Calculated properties

According to DFT (r2SCAN), monoclinic ordered Cd0.25Mg0.75S0.5Te0.5 [#6] has a directionally averaged hole effective mass (harmonic mean) of 0.467 mₑ.
At the DFT (r2SCAN) level, tetragonal Cu2CaSiSe4 [#121] shows a directionally averaged hole effective mass (harmonic mean) of 0.733 mₑ.
According to DFT (r2SCAN), CsCl-type CsBr [#221] (-1.6% biaxial strain in the (110) plane) (remark: doubtful) has a directionally averaged hole effective mass (harmonic mean) of 1.233 mₑ.
At the TPSS level, trigonal ordered GaSi0.5Ge0.5O3 [#157] shows a directionally averaged hole effective mass (harmonic mean) of 1.001 mₑ.
According to DFT (r2SCAN), trigonal ordered Sn0.5Si0.5O2 [#149] (+1.5% biaxial strain in the (0001) plane) (remark: doubtful) has a directionally averaged hole effective mass (harmonic mean) of 2.304 mₑ.
According to DFT (PBEsol), rhombohedral K3TaSeTe3 [#160] (+1% uniaxial strain along [0001]) has a directionally averaged hole effective mass (harmonic mean) of 0.642 mₑ, a strain energy of 0.212 meV/atom and a uniaxial stress (tension positive) of 0.193 GPa.
According to DFT (r2SCAN), trigonal ordered Mg0.5Hg0.5S0.25Se0.75 [#156] has a directionally averaged hole effective mass (harmonic mean) of 0.216 mₑ, a GH of 15.53 GPa, a VRH Young's modulus of 42.37 GPa, an elastic stiffness coefficient c11 of 74.04 GPa and an elastic stiffness coefficient c12 of 44.29 GPa.
At the MS1 level, rhombohedral YbOCl [#166] (-1% uniaxial strain along [11-20]) (remark: 4f levels left out) shows a directionally averaged hole effective mass (harmonic mean) of 2.209 mₑ.
At the BEEF-vdW level, tetragonal PbGeSi4N8 [#82] shows a directionally averaged hole effective mass (harmonic mean) of 1.589 mₑ, a GH of 105.0 GPa, a VRH Young's modulus of 267.8 GPa, an elastic stiffness coefficient c11 of 304.8 GPa and an elastic stiffness coefficient c12 of 149.5 GPa.
At the DFT (r2SCAN) level, NaCuMgSnSe4 [I-4] shows a directionally averaged hole effective mass (harmonic mean) of 0.595 mₑ.
According to DFT (PBEsol), triclinic ordered Mg0.5Zn0.5SiSb0.5P1.5 [#1] has a directionally averaged hole effective mass (harmonic mean) of 0.253 mₑ, a GH of 35.82 GPa, a VRH Young's modulus of 92.11 GPa, a highest Gamma-point phonon wavenumber of the calculated cell of 464.5 1/cm, an enthalpy of mixing ΔH_mix from the I-4 end members MgZnSi2P4 and MgZnSi2Sb4 of 31.07 meV/atom and a Poisson's ratio νH in the Hill approximation of 0.286.
According to DFT (r2SCAN), trigonal Yb2O2S [#164] (at 3 GPa) (remark: 4f levels left out) has a directionally averaged hole effective mass (harmonic mean) of 0.901 mₑ.